V3Si2 (P4/mbm) | DFT (PBEsol) | unit cell volume (10 atoms): 128.1 Å³ | volume per atom: 12.81 Å³
Mn8Ge (I4/mmm) | BEEF-vdW | volume of the conventional unit cell (18 atoms): 200.9 Å³ | volume per atom: 11.16 Å³
HfTi₂Cu₃Ga₃ (#38) | r2SCAN+SOC | unit cell volume (18 atoms): 267.7 Å³ | volume per atom: 14.87 Å³
Sc₂Ti₂ON₂ (#166) | DFT (r2SCAN) | unit-cell volume (hexagonal axes): 245.5 Å³ | number of formula units Z: 3 | volume per atom: 11.69 Å³
Bi₃AlO₆ (#146) | DFT (PBE) | unit cell volume (hexagonal axes): 438.8 Å³ | number of atoms in the cell: 30
SrAgGa₃ (#107) | DFT (PBEsol) | cell volume V (10 atoms): 208.1 Å³
BaV₂P₂ (#139) | DFT (PBEsol) | volume of the unit cell (Z = 2): 189.6 Å³
La₂HfO₄ (#64) | DFT (r2SCAN) | volume of the unit cell (28 atoms): 483.8 Å³